Th3VN6 (Cmc2_1, orthorhombic) was studied in DFT-r2SCAN, where its formation energy relative to the convex hull equals 8 meV atom⁻¹, its cohesion energy equals 6.73 eV atom⁻¹, its DOS(EF) equals 0.33 per eV per atom, its bare linear specific-heat coefficient γb equals 7.8 mJ/(mol K²), its crystallographic density Dx equals 8.81 g/cc and its formation energy E_f calculated with spin–orbit coupling (SOC) equals -1.610 eV atom⁻¹.
Within DFT-r2SCAN, NiPt2Au (P4/mmm, tetragonal) is found to have a formation energy relative to the convex hull of 39 meV atom⁻¹, a cohesion energy of 4.91 eV atom⁻¹, a DOS(EF) of 0.61 per eV per atom, a bare linear specific-heat coefficient γb of 5.80 mJ/(mol K²), a crystallographic density Dx of 18.16 g/cc and a formation energy E_f calculated with spin–orbit coupling (SOC) of -0.045 eV atom⁻¹.
Cr2Co5Ir (I4/mmm, tetragonal) was studied in PBEsol+DMFT, where its linear specific heat coefficient γ equals 62.024 mJ/(mol K²).
Y6BiSb5 (C2/m, monoclinic) was studied in r2SCAN+rVV10, where its formation energy relative to the convex hull equals 0.0 meV atom⁻¹, its cohesion energy equals 4.91 eV atom⁻¹, its DOS(EF) equals 0.12 per eV per atom, its bare linear specific-heat coefficient γb equals 3.2 mJ/(mol K²), its crystallographic density Dx equals 6.27 g/cc and its formation energy E_f calculated with spin–orbit coupling (SOC) equals -1.359 eV atom⁻¹.
FeRh8Pt2 (C2/m) was studied in DFT-r2SCAN, where its formation energy relative to the convex hull equals 40 meV atom⁻¹, its cohesion energy equals 5.47 eV atom⁻¹, its DOS(EF) equals 1.17 per eV per atom, its bare linear specific-heat coefficient γb equals 30.2 mJ/(mol K²), its crystallographic density Dx equals 13.77 g/cc and its formation energy E_f calculated with spin–orbit coupling (SOC) equals -0.059 eV atom⁻¹.
Within DFT-r2SCAN, Ti–Ni metallic glass (54 at.% Ti and 46 at.% Ni) (remark: a learned potential made the glass; some cells are partly ordered) is found to have a phonon entropy at room temperature of 3.74 k_B per atom and a zero point energy EZP of 34.5 meV atom⁻¹.
Within PBEsol+DMFT, Ti4AlGeN2 (P-6m2) is found to have a linear specific heat coefficient γ of 9.896 mJ/(mol K²).
Within r2SCAN+rVV10, La3Sb2Te (Immm, orthorhombic) is found to have a formation energy relative to the convex hull of 0.0 meV atom⁻¹, a cohesion energy of 5.14 eV atom⁻¹, a DOS(EF) of 0.35 per eV per atom, a bare linear specific-heat coefficient γb of 4.86 mJ/(mol K²), a crystallographic density Dx of 6.33 g/cc and a formation energy E_f calculated with spin–orbit coupling (SOC) of -1.673 eV atom⁻¹.
MgIr (C2/m, monoclinic) was studied in DFT-r2SCAN, where its formation energy relative to the convex hull equals 7 meV atom⁻¹, its cohesion energy equals 4.81 eV atom⁻¹, its DOS(EF) equals 0.28 per eV per atom, its bare linear specific-heat coefficient γb equals 1.30 mJ/(mol K²), its crystallographic density Dx equals 11.71 g/cc and its formation energy E_f calculated with spin–orbit coupling (SOC) equals -0.382 eV atom⁻¹.
Within DFT-r2SCAN, Fe4NiPd15 (P4/mmm) is found to have a formation energy relative to the convex hull of 28 meV atom⁻¹, a cohesion energy of 4.36 eV atom⁻¹, a DOS(EF) of 0.64 per eV per atom, a bare linear specific-heat coefficient γb of 30.2 mJ/(mol K²) and a crystallographic density Dx of 10.9 g/cc.
Li3BS3 (lithium orthothioborate) (Pnma, orthorhombic) was studied in DFT-r2SCAN, where its heat capacity at constant volume (50 K) equals 25.2 J/(mol K), its heat capacity at constant volume (100 K) equals 63.7 J/(mol K), its heat capacity at constant volume (200 K) equals 116.9 J/(mol K), its heat capacity at constant volume (298 K) equals 140.7 J/(mol K), its heat capacity at constant volume (600 K) equals 163.8 J/(mol K) and its heat capacity at constant volume (1000 K) equals 170.8 J/(mol K).
AmI2 (americium diiodide) (P2_1/c, monoclinic) was studied in r2SCAN+rVV10, where its heat capacity at constant volume (50 K) equals 53.1 J/(mol K), its heat capacity at constant volume (100 K) equals 68.1 J/(mol K), its heat capacity at constant volume (200 K) equals 72.9 J/(mol K), its heat capacity at constant volume (298 K) equals 74.1 J/(mol K), its heat capacity at constant volume (600 K) equals 74.7 J/(mol K) and its heat capacity at constant volume (1000 K) equals 74.7 J/(mol K).
Within DFT-PBEsol, ordered GaP0.8As0.2 (I-4m2, tetragonal) is found to have a lowest ω_opt(Γ) (< 0 if imaginary) of 57.98 1/cm, a direction-averaged optical dielectric constant of 11.18, a direction-averaged CLTE at room temperature of 4.462 ppm/K, an average Grüneisen parameter at room temperature of 0.624, an isobaric heat capacity Cp at room temperature of 44.34 J/(mol K) and a S(298.15 K) of 56.62 J/(mol K).
Within DFT-r2SCAN, La2Pd6Au (P-3m1, trigonal) is found to have a formation energy relative to the convex hull of 62 meV atom⁻¹, a cohesion energy of 4.70 eV atom⁻¹, a DOS(EF) of 0.24 per eV per atom, a bare linear specific-heat coefficient γb of 5.13 mJ/(mol K²), a crystallographic density Dx of 10.46 g/cc and a formation energy E_f calculated with spin–orbit coupling (SOC) of -0.713 eV atom⁻¹.
LiB(OH)4 (Pbca) was studied in DFT-r2SCAN, where its vibrational entropy S_vib at T = 50 K equals 5 J/(mol K), its vibrational entropy S_vib at T = 100 K equals 22 J/(mol K), its vibrational entropy S_vib at T = 200 K equals 60 J/(mol K), its vibrational entropy S_vib at T = 298 K equals 98 J/(mol K), its vibrational entropy S_vib at T = 600 K equals 199 J/(mol K) and its vibrational entropy S_vib at T = 1000 K equals 295 J/(mol K).
Within r2SCAN+rVV10, AgInSiSe4 (I-4, tetragonal) is found to have a vibrational entropy S_vib at T = 50 K of 45.5 J/(mol K), a vibrational entropy S_vib at T = 100 K of 109.2 J/(mol K), a vibrational entropy S_vib at T = 200 K of 202.3 J/(mol K), a vibrational entropy S_vib at T = 298 K of 265.3 J/(mol K), a vibrational entropy S_vib at T = 600 K of 382.2 J/(mol K) and a vibrational entropy S_vib at T = 1000 K of 470.4 J/(mol K).